Calculations on Cu2GeTe4 (space group I-42m) with r2SCAN+rVV10 yield a band centre from the Fermi level (filled shells, Te 5s) of -11.26 eV, an electrons per atom (filled shells, Te 5p) of 4.3 and a band centre from the Fermi level (filled shells, Te 5p) of -2.81 eV.

Calculations on La6Ge2BiTe3 (space group C2/m) with r2SCAN+rVV10 yield a band centre from the Fermi level (filled shells, Te 5s) of -11.73 eV, an electrons per atom (filled shells, Te 5p) of 4.5 and a band centre from the Fermi level (filled shells, Te 5p) of -3.49 eV.

With r2SCAN+rVV10, we obtain for Bi$_4$C$_3$Y$_{10}$ (space group I4/mmm, No. 139) a band centre from the Fermi level (filled shells, Bi 6p) of -3.43 eV.

With r2SCAN+rVV10, we obtain for S$_6$SbTi$_2$ (space group C2/m, No. 12) a band centre from the Fermi level (filled shells, S 3p) of -3.12 eV.